[r²SCAN+rVV10] monoclinic Cr1 Pd1 Te4 (P2/m): magnetic moment per formula unit = 0.00 μB
[revTPSS] trigonal Fe2 Mn1 (P-3m1) (remark: another spin order may be lower): net magnetic moment = 5.35 μB per formula unit
[r²SCAN+rVV10] orthorhombic As2 S1 Sc5 (Pnma): magnetic moment = 0.00 μB per formula unit
[r²SCAN+U] rhombohedral Al2 Ge1 Ni1 O6 (R3) (remark: the magnetic order is undecided): total spin moment = 0.00 μB per formula unit
[DFT-PBEsol] Fe2P (P-62m): total magnetic moment per formula unit = 2.77 μB
[DFT-r2SCAN] hexagonal Ru5 Si1 (P-62m): total magnetic moment = 0.00 μB per formula unit
[DFT-r2SCAN] Ni4Zn2GaGe (P4/mmm): total spin moment = 0.00 μB/formula unit
[DFT (LDA)] Bi4Te2S (R-3m): magnetic moment per formula unit = 0.00 μB
[DFT-r2SCAN] rhombohedral Bi1 In2 Te1 (R-3m): total magnetic moment = 0.00 μB/formula unit
[DFT-PBE] double perovskite Ba₂MnReO₆: total magnetic moment per formula unit = 3.99 μ_B
[DFT-r2SCAN] tetragonal Ag1 F6 Ir1 (P4₂/mcm): magnetic moment = 0.00 μB/formula unit
[r²SCAN+rVV10] monoclinic Ga1 O7 Sn2 Tb1 (P2₁/c) (remark: 4f moments left out): total magnetic moment per formula unit = 0.00 μ_B
[PW91] tetragonal Co3 Fe1 Ni3 Pd1 (P-4m2) (remark: another spin order may be lower): total spin moment per formula unit = 9.62 μB
[DFT (LDA)] trigonal Cu3 Ni1 Pt2 (P3m1): magnetic moment = 0.37 μB/formula unit
[DFT-r2SCAN] rhombohedral Ga1 Mn3 Zr2 (R-3m): magnetic moment = 0.00 μB/formula unit
[DFT-r2SCAN] trigonal Ga1 Na3 O4 V1 (P3m1): total spin moment per formula unit = 0.00 μB
[DFT-PBE] TcBe3 (Pm-3m): magnetic moment = 0.23 μB per formula unit
[DFT-PBEsol] monoclinic Ni1 O4 Rb4 (C2/m) (remark: another spin order may be lower): M_tot = 2.00 μB per formula unit
[DFT-HSE06] LuZrNS2 (P21/c): total magnetic moment per formula unit = 0.00 μ_B
[DFT-r2SCAN] triclinic Hg1 In2 K2 O5 (P-1): total magnetic moment per formula unit = 0.00 μ_B
[r²SCAN+rVV10] InBF4 (Pnma): total spin moment = 0.00 μB/formula unit
[DFT-r2SCAN] awaruite (FeNi₃): magnetic moment per formula unit = 5.3 μB
[DFT-r2SCAN] hexagonal Pt2 Ra1 Sr1 (P-6m2): total magnetic moment = 0.00 μB/formula unit
[r²SCAN+rVV10] NaAg2AsSe4 (I-42m): total magnetic moment per formula unit = 0.00 μ_B